We ran optB86b-vdW on FrInS2 (space group C2/c) and found that its volume of the unit cell is 549.2 Å³ and its number of formula units Z is 4. We ran HSE06+D3 on NaSn₂I₅ (space group Pbam) and found that its volume of the unit cell is 569.1 Å³ and its number of atoms in the cell is 16. We ran MACE-MPA-0 (machine-learned potential) on Sr₂AuAsO₆ (space group C2/m) and found that its volume of the unit cell (Z = 2) is 276.9 Å³. We ran DFT (r2SCAN) on TaMn₂ (space group Fd3̄m) and found that its volume of the unit cell (24 atoms) is 330.5 Å³. When Cs₂PbSnGeTe₄ (space group Cm) is calculated with SevenNet-l3i5 (machine-learned potential), the volume of the unit cell is 727.5 Å³ and the number of formula units Z is 2. When GaAl₂N₃ (space group Immm) is calculated with PET-OMAD-S (machine-learned potential), the volume of the unit cell is 104.1 Å³ and the number of atoms in the cell is 12. When elpasolite Cs₂NaYF₆ (space group Fm3̄m) is calculated with DFT-PBEsol, the volume of the unit cell (40 atoms) is 728.0 Å³. We ran optB88-vdW on CaC₂ (space group I4/mmm) and found that its volume of the unit cell (Z = 2) is 94.38 Å³ and its volume per atom is 15.73 Å³. When Mg₄RhCu (space group P4/mmm) is calculated with DFT-PBEsol, the volume of the unit cell is 101.9 Å³ and the number of formula units Z is 1. When C₅H₅N₃O₄ (space group P2₁/c) is calculated with r²SCAN+rVV10, the volume of the unit cell (68 atoms) is 614.0 Å³ and the volume per atom is 9.030 Å³. We ran DFT (r2SCAN) on PbGaF₇ (space group P2₁) and found that its volume of the unit cell is 227.0 Å³ and its number of formula units Z is 2. We ran DFT (r2SCAN) on PaSbO₅ (space group Pmma) and found that its volume of the unit cell (14 atoms) is 198.9 Å³ and its volume per atom is 14.21 Å³.